{"compound": "Ba5YS6", "space_group": "C2/m", "method": "r2SCAN+rVV10", "energy above hull [meV/atom]": 27, "cohesive energy [eV/atom]": 5.23, "states at Fermi level [per eV per atom]": 0.22, "unenhanced Sommerfeld coefficient [mJ/(mol K²)]": 6.1, "density [g/cm³]": 4.46}
{"compound": "Mg2 P2 Rh5 Zn1", "space_group": "P4/mbm", "method": "r²SCAN", "energy above hull [meV/atom]": 0.0, "cohesive energy [eV/atom]": 4.63, "states at Fermi level [per eV per atom]": 0.26, "unenhanced Sommerfeld coefficient [mJ/(mol K²)]": 6.0, "density [g/cm³]": 8.01}
{"compound": "Cu1 Ni1 Sc6", "space_group": "I4/mmm", "method": "r²SCAN", "energy above hull [meV/atom]": 68, "cohesive energy [eV/atom]": 4.23, "states at Fermi level [per eV per atom]": 0.79, "unenhanced Sommerfeld coefficient [mJ/(mol K²)]": 14.96, "density [g/cm³]": 3.91}
{"compound": "ordered Mg7Ga0.5Al0.5", "space_group": "Amm2", "method": "r²SCAN", "energy above hull [meV/atom]": 34, "cohesive energy [eV/atom]": 1.90, "states at Fermi level [per eV per atom]": 0.39, "unenhanced Sommerfeld coefficient [mJ/(mol K²)]": 7.28, "density [g/cm³]": 2.10}
{"compound": "Ge3 La1", "space_group": "P6_3/mmc", "method": "r²SCAN", "energy above hull [meV/atom]": 88, "cohesive energy [eV/atom]": 4.38, "states at Fermi level [per eV per atom]": 0.40, "unenhanced Sommerfeld coefficient [mJ/(mol K²)]": 3.76, "density [g/cm³]": 6.73}
{"compound": "Si1 Zr3", "space_group": "I4/mmm", "method": "r²SCAN", "energy above hull [meV/atom]": 296, "cohesive energy [eV/atom]": 5.76, "states at Fermi level [per eV per atom]": 0.83, "unenhanced Sommerfeld coefficient [mJ/(mol K²)]": 7.84, "density [g/cm³]": 6.18}
{"compound": "Mg7 Y1", "space_group": "I4/mmm", "method": "r²SCAN", "energy above hull [meV/atom]": 10, "cohesive energy [eV/atom]": 2.05, "states at Fermi level [per eV per atom]": 0.48, "unenhanced Sommerfeld coefficient [mJ/(mol K²)]": 9.04, "density [g/cm³]": 2.24}
{"compound": "Al5 Ni1 Rh4", "space_group": "P4/mmm", "method": "r²SCAN", "energy above hull [meV/atom]": 11, "cohesive energy [eV/atom]": 5.50, "states at Fermi level [per eV per atom]": 0.33, "unenhanced Sommerfeld coefficient [mJ/(mol K²)]": 7.8, "density [g/cm³]": 7.77}